First-principles data

orthorhombic PdPtAu4 in Amm2, No. 38 by DFT (r2SCAN) -> resistivity–mean free path product along the worst axis 13.2 ×10⁻¹⁶ Ω m²
Ta3N5 in Cmcm, W on Ta's site, site 8f at 0 0.13 0.56 by hybrid DFT (HSE06) -> ε(0/+) − Ev 2.13 eV, Ec − ε(0/+) 0.10 eV
monoclinic BaSb2B4O12 in C2/c, No. 15 by DFT (r2SCAN) -> enthalpy of formation -2.36 eV per atom
A-type lanthanum(III) oxide, (V_O + V_La) complex by hybrid DFT (HSE06) -> complex binding energy (V_La^3- + V_O^2+ ⇌ (V_La–V_O)^-, positive if bound) 1.38 eV, complex binding energy (V_La^3- + V_O^+ ⇌ (V_La–V_O)^2-, positive if bound) 0.64 eV, complex binding energy (V_La^3- + V_O^0 ⇌ (V_La–V_O)^3-, positive if bound) -0.16 eV
Mg2PbBi2 in P-3m1 by hybrid DFT (HSE06) -> theoretical direct band gap 0.66 eV, theoretical E_gap with SO coupling 0.00 eV
rhombohedral Y6MoO12 in R-3, No. 148 by DFT (r2SCAN) -> ratio of bulk modulus to shear modulus 2.17, longitudinal sound velocity 6.85 km s⁻¹, shear-wave speed cs 3.66 km s⁻¹, average sound velocity 4.09 km s⁻¹, θD 511 K, κL,min 1.4 W m⁻¹ K⁻¹
monoclinic C6H16Cl4N4Pt in P21/c, No. 14 by r²SCAN+rVV10 -> conduction-band effective mass 12.00 m₀
CrB-type yttrium monosilicide, uniaxial strain ∥ [010]: -3% by WC -> theoretical bandgap energy 0.00 eV; vs measured: unstrained YSi (Cmcm): band gap = 0 eV (metallic, no gap)
C2/c LuNbO4(110) on P63/mmc Na3P(10-11) by r²SCAN+rVV10 with HSE06 band edges -> valence-band edge of LuNbO4 above that of Na3P -3.44 eV, conduction-band edge of LuNbO4 above that of Na3P 0.61 eV
film of trigonal Ti2O(10-10) on anosovite-type Ta3N5(110) by r²SCAN+rVV10 -> minimum interfacial distance 1.94 angstrom, potential step due to the interface dipole -0.70 eV
tetragonal HfRh4Zn2Ga in P4/mmm, No. 123 by DFT (r2SCAN) -> electron occupation of the 5d subshell per hafnium atom 2.9, occupied Hf 5d band center relative to the Fermi level -3.26 eV, electron occupation of the 4d subshell per rhodium atom 8.5, occupied Rh 4d band center relative to the Fermi level -2.62 eV, electron occupation of the 3d subshell per zinc atom 10, occupied Zn 3d band center relative to the Fermi level -7.16 eV
3C-silicon carbide, Ru_C center, growth conditions giving the lowest defect formation energy by r²SCAN with HSE06 band edges (remark: further charges may be stable) -> defect formation energy of the +3 charge state for EF at the valence band edge 4.80 eV, defect formation energy of the +2 charge state for EF at the valence band edge 4.45 eV, defect formation energy of the +1 charge state for EF at the valence band edge 5.21 eV, defect formation energy of the 0 charge state for EF at the valence band edge 5.97 eV, defect formation energy of the -1 charge state for EF at the valence band edge 8.72 eV
bixbyite Lu2O3(110) covered by body-centered cubic V(110) by r²SCAN+rVV10 with HSE06 band edges (remark: this method failed a lab check: a barrier's change between two metals on one substrate) -> n-type Schottky barrier 1.14 eV, p-type Schottky barrier 4.58 eV
tetragonal CaLa5Mg4 in P4/mmm, No. 123 by DFT (r2SCAN) -> bulk modulus B 30 GPa
rhombohedral Nd4PmTm3Se8 in R-3m, No. 166 by r²SCAN+rVV10 -> nearest-neighbour Tm–Se distance 2.83 angstrom, nearest-neighbour Pm–Se distance 2.90 angstrom, nearest-neighbour Nd–Se distance 2.93 angstrom
tetragonal CaPt2AlGe in P4/nmm, No. 129 by DFT (r2SCAN) -> rigidity modulus 18.8 GPa, modulus of elasticity in tension 53.3 GPa, Poisson's ratio 0.42, theoretical density 9.51 g/cm3, incompressibility K 107 GPa, A^U 17